Calculated properties

crystal & symmetry & system & functional & remark & bulk modulus B [GPa] & observed \\
\hline
tetragonal TaW$_{2}$Ti$_{2}$ & #139 & - & PBEsol & - & 187 & - \\
KMoO2(PO4) & Fddd & - & r²SCAN+rVV10 & - & 46 & - \\
Sc4FeRu3 & Im-3m & - & HSE06 & doubtful & 142 & - \\
orthorhombic FeMnPtAu$_{5}$ & #25 & - & PBEsol & - & 172 & - \\
cubic Fe$_{4}$CoRh & #216 & - & r²SCAN & - & 178 & - \\
tetragonal V$_{3}$S$_{2}$ & #139 & - & r²SCAN+rVV10 & - & 63 & - \\
Ni3Mn(PO4)4 & Pm & - & r²SCAN+U & - & 74 & - \\
BaSr2Be4Si4B4O21 & Pmn21 & - & r²SCAN & - & 98 & - \\
trigonal strontium magnesium tantalate & #164 & - & r²SCAN & - & 155 & - \\
orthorhombic Pt$_{2}$NiGe & #69 & - & r²SCAN & - & 214 & - \\
rhombohedral Ti$_{6}$AgSe$_{8}$ & #148 & - & r²SCAN & - & 55 & - \\
monoclinic Al$_{3}$ZnP$_{2}$ & #12 & - & PBEsol & - & 80 & - \\
tetragonal V$_{2}$W$_{3}$Ru & #141 & - & r²SCAN & - & 281 & - \\
rhombohedral Cu$_{3}$GeNb$_{3}$O$_{11}$ & #167 & - & r²SCAN+U & - & 210 & - \\
triclinic AgMg(SO$_{4}$)$_{2}$ & #2 & - & r²SCAN & - & 35 & - \\
monoclinic Ti$_{2}$InTe$_{4}$ & #10 & - & r²SCAN & - & 28 & - \\
tetragonal CrMn$_{2}$GaC & #123 & - & r²SCAN & - & 146 & - \\
Co4CuAg & P4/mmm & 1 + 1 superlattice & EAM (force field) & - & 141 & - \\
tetragonal VMn$_{7}$C & #123 & - & r²SCAN & - & 106 & - \\
trigonal MgSi$_{4}$C$_{4}$O & #156 & - & r²SCAN+rVV10 & - & 210 & - \\
Pb4Cd2S3Se3 & C2/m & - & PET-OMat-S (machine-learned potential) & - & 52 & - \\
orthorhombic CsNiTe & #62 & - & r²SCAN & - & 21 & - \\
tetragonal Fe$_{3}$CoAl$_{4}$ & #139 & - & r²SCAN & - & 146 & - \\
rhombohedral CuScO$_{3}$ & #161 & - & r²SCAN & - & 176 & - \\
SrRh4In2Ge4 & I-42m & - & r²SCAN & - & 125 & - \\
cubic aluminum nitride & #216 & - & r²SCAN & - & 210 & AlN (wurtzite, P63mc): bulk modulus = 210 GPa (derived from measured elastic constants) \\
monoclinic Ca$_{5}$CrN$_{5}$ & #12 & - & r²SCAN & - & 60 & - \\
rhombohedral Na$_{3}$ScCl$_{6}$ & #146 & - & PET-OMat-S (machine-learned potential) & - & 22 & - \\
In4Bi3Sb & P-43m & - & PET-OMAD-S (machine-learned potential) & - & 38 & - \\
orthorhombic Y$_{7}$In$_{3}$N$_{2}$ & #65 & - & r²SCAN & - & 77 & - \\
ulexite (NaCaB$_{5}$O$_{6}$(OH)$_{6}$·5H$_{2}$O) & - & - & PBE0 & - & 33 & - \\
orthorhombic Ca$_{2}$Zn$_{5}$Ga & #63 & - & r²SCAN & - & 59 & - \\